DFT results

orthorhombic DyCrO3
functional: r²SCAN+U
volume of the conventional unit cell: 218.2 Å³
number of formula units Z: 4
volume per atom: 10.91 Å³

CsCdAs (space group P4/nmm)
functional: PET-MAD-S 1.6 (machine-learned potential)
unit-cell volume (Z = 2): 191.5 Å³

CsAg2VSe3S (space group C2)
functional: DFT-r2SCAN
volume of the conventional unit cell (32 atoms): 911.4 Å³
volume per atom: 28.48 Å³

MgNbCo2 (space group Fm-3m)
functional: DFT-PBEsol
conventional cell volume (Z = 4): 212.5 Å³

TaMo4 (space group R-3m)
functional: HISS
volume of the conventional unit cell (hexagonal axes): 236.4 Å³
number of formula units Z: 3
volume per atom: 15.76 Å³

Rb2K2ZnP2 (space group R-3m)
functional: PBEsol+D3
volume of the unit cell (hexagonal axes, Z = 3): 720.5 Å³
volume per atom: 34.31 Å³

Mg2CuInSe4 (space group I-42m)
functional: DFT-PBEsol
unit cell volume (16 atoms): 401.5 Å³

LaPdGe2Si (space group I4mm)
functional: DFT (LDA)
unit cell volume (10 atoms): 186.8 Å³
volume per atom: 18.68 Å³

Cs3Na2LaBr9 (space group P-3m1)
functional: r²SCAN+rVV10
conventional cell volume: 551.9 Å³
number of formula units Z: 1

Ag2HgSiTe2S2 (space group C2)
functional: DFT-r2SCAN
volume of the conventional unit cell: 422.2 Å³
number of formula units Z: 2
volume per atom: 26.39 Å³

HfPbO4 (space group Cmmm)
functional: DFT (LDA)
cell volume (Z = 2): 154.6 Å³

beta-quartz-type BeF2
functional: DFT-r2SCAN
volume of the unit cell: 109.3 Å³
number of formula units Z: 3

Ca4PbBi2O2 (space group Pmm2)
functional: AM05
unit-cell volume: 221.9 Å³
number of atoms in the cell: 9

akimotoite (MgSiO3) (space group R-3)
functional: rigid-ion Morse (force field)
unit cell volume (hexagonal axes, 30 atoms): 277.7 Å³

PtZnGe (space group P4/nmm)
functional: DFT-r2SCAN
volume of the conventional unit cell (Z = 2): 105.5 Å³
volume per atom: 17.58 Å³

Ra4Mg4Sb3PH4 (space group P3m1)
functional: SOGGA
volume of the unit cell: 393.9 Å³
number of atoms in the cell: 16
volume per atom: 24.62 Å³